Sc₂Zr₂FeRuCo₂ (I4mm), +1.2% isotropic strain within the (001) plane
functional: DFT (r2SCAN)
out-of-plane strain ε⊥ for the (001) orientation: -0.619 %

SrCo6As4 (P-6m2)
functional: DFT (r2SCAN)
Sr 4d contribution to N(EF) in states per eV per Sr atom: 0.15
Co 3d contribution to N(EF) in states per eV per Co atom: 0.80
As 4s contribution to N(EF) in states per eV per As atom: 0.029
As 4p contribution to N(EF) in states per eV per As atom: 0.23

Zr3Pd2PtAl3 (P-62m)
functional: DFT (r2SCAN)
remark: metallic, and in good metals electrons carry most of the heat
electronic thermal conductivity LσT at 300 K (Wiedemann–Franz): 7.3 W/m-K
Pugh's ductility index (B/G): 2.37
longitudinal acoustic velocity: 5.48 km/s
shear-wave speed cs: 2.85 km/s
average sound velocity: 3.18 km/s
T_Debye: 363 K
minimum lattice thermal conductivity: 0.91 W/m-K

Cs₂LiCrH₆ (P3̄m1)
functional: DFT (r2SCAN)
conduction-band effective mass: 1.20 m_0

anti-Ruddlesden-Popper Sr4Sb2O (I4/mmm)
functional: r2SCAN+rVV10
theoretical E_gap: 1.29 eV

V₃Se₄ (C2/m)
functional: PBEsol+DMFT at 600 K with a fixed double counting, paramagnetic
DMFT gap in the paramagnetic phase: 0.0 eV
DMFT instantaneous local magnetic moment: 2.721 μ_B
DMFT local moment m_loc on long timescales: 2.40 μ_B

Hf3Fe2Ni (P4/mmm), Pd substituting for Ni, 1 in 4
functional: hybrid DFT (HSE06)
energy of substitution: -0.62 eV

Lu₂C₃N₆ (C2/m)
functional: DFT-PBEsol
conduction-band effective mass: 0.76 m_0

TiPd₄Pt₃ (Immm)
functional: DFT (r2SCAN)
formation energy per atom: -0.48 eV/atom

Sc₃PdGa₅ (P6̄2m)
functional: DFT (r2SCAN)
theoretical E_gap: 0.00 eV

LuCuO₂ (R3̄m)
functional: DFT (r2SCAN)
Fröhlich coupling constant α for electrons: 1.56
electron polaron binding energy Ep: 83 meV
electron polaron effective mass: 0.93 m_0
αh: 3.90
binding energy E_pol of a hole polaron: 219 meV

A-La₂O₃, v_O-v_O associate
functional: DFT (r2SCAN)
E(2+/3+) - E_VBM: 2.94 eV
E(+/2+) - E_VBM: 3.24 eV
E(0/+) - E_VBM: 3.83 eV
acceptor ionization energy (-/0): 4.01 eV